{"compound": "InAl3N4", "space_group": "Amm2", "method": "r²SCAN", "volume of the conventional unit cell [Å³]": 186.0, "number of formula units Z": 2}
{"compound": "Mn5Co3", "space_group": "Cmmm", "method": "r²SCAN", "unit cell volume (Z = 2) [Å³]": 195.8}
{"compound": "scandium(III) phosphate", "space_group": "Cmcm", "method": "r²SCAN", "unit cell volume [Å³]": 255.1, "number of atoms in the cell": 24}
{"compound": "GdAg3B", "space_group": "Pm-3m", "method": "PBEsol", "cell volume V (5 atoms) [Å³]": 87.85}
{"compound": "SnGeSi2O8", "space_group": "Pmmm", "method": "MACE-MPA-0 (machine-learned potential)", "volume of the conventional unit cell (12 atoms) [Å³]": 115.0}
{"compound": "Ti2V5W5Cd6", "space_group": "P4mm", "method": "r²SCAN", "volume of the conventional unit cell [Å³]": 304.2, "number of formula units Z": 1}
{"compound": "NiPd3Al4", "space_group": "P4/mmm", "method": "r²SCAN", "unit cell volume (Z = 1) [Å³]": 108.8}
{"compound": "CdHgSeTe", "space_group": "R3m", "method": "Stillinger-Weber (force field)", "conventional cell volume (hexagonal axes) [Å³]": 739.9, "number of atoms in the cell": 24}
{"compound": "wurtzite AlN", "space_group": "P63mc", "method": "rSCAN", "unit-cell volume [Å³]": 41.37, "number of atoms in the cell": 4}
{"compound": "Fr4RbBr5", "space_group": "Immm", "method": "PET-MAD-S 1.6 (machine-learned potential)", "remark": "doubtful: it relaxed to a cell whose proportions differ from the given one's by over 8%", "unit cell volume [Å³]": 984.6, "number of atoms in the cell": 20}
{"compound": "K3LuI6", "space_group": "C2", "method": "r²SCAN+rVV10", "conventional cell volume [Å³]": 910.0, "number of atoms in the cell": 20, "volume per atom [Å³]": 45.50}
{"compound": "Mg3Y2O6", "space_group": "R3m", "method": "PBEsol", "cell volume V (hexagonal axes, 33 atoms) [Å³]": 447.3}
{"compound": "MoCrB8", "space_group": "C2/m", "method": "PET-OMat-S (machine-learned potential)", "unit cell volume (20 atoms) [Å³]": 160.4, "volume per atom [Å³]": 8.020}
{"compound": "VRh2Ga", "space_group": "I4/mmm", "method": "MACE-MPA-0 (machine-learned potential)", "unit cell volume (Z = 2) [Å³]": 110.6, "volume per atom [Å³]": 13.83}
{"compound": "MnIrCoAl", "space_group": "F-43m", "method": "SevenNet-0 (machine-learned potential)", "volume of the unit cell (Z = 4) [Å³]": 208.5, "volume per atom [Å³]": 13.03}
{"compound": "orthorhombic ruthenium diboride", "method": "r²SCAN+rVV10", "cell volume V [Å³]": 53.52, "number of atoms in the cell": 6}
{"compound": "RbSc(SeO3)2", "space_group": "P63mc", "method": "vdW-DF-cx", "unit cell volume (Z = 2) [Å³]": 328.2, "volume per atom [Å³]": 16.41}
{"compound": "Nb5C2", "space_group": "C2/c", "method": "r²SCAN", "cell volume V (Z = 4) [Å³]": 414.4}
{"compound": "BaVN3", "space_group": "Cmcm", "method": "PET-OMat-S (machine-learned potential)", "conventional cell volume [Å³]": 321.0, "number of atoms in the cell": 20, "volume per atom [Å³]": 16.05}
{"compound": "CrRuF7", "space_group": "P-1", "method": "r²SCAN+U", "unit cell volume [Å³]": 218.0, "number of formula units Z": 2}
{"compound": "Zr2SiPb", "space_group": "Pmn21", "method": "PET-MAD-S 1.6 (machine-learned potential)", "conventional cell volume (8 atoms) [Å³]": 170.3, "volume per atom [Å³]": 21.29}
{"compound": "Ga3BN2As2", "space_group": "Pm", "method": "PBEsol", "conventional cell volume [Å³]": 115.0, "number of formula units Z": 1}
{"compound": "Na3Sb2Te2O12F", "space_group": "Cm", "method": "r²SCAN", "volume of the conventional unit cell (40 atoms) [Å³]": 529.6}
{"compound": "NaInRuH6", "space_group": "P312", "method": "PBEsol", "volume of the conventional unit cell (Z = 1) [Å³]": 100.9, "volume per atom [Å³]": 11.21}